PET-OMAD-S (machine-learned potential) gives Cu5 Sn1 (space group R32) a volume of the unit cell (hexagonal axes, Z = 3) of 233.5 Å³ and a volume per atom of 12.97 Å³.
DFT (r2SCAN) predicts that La1 N1 O5 Ta2 (space group P4/mmm) has a conventional cell volume of 125.3 Å³ and a number of formula units Z of 1.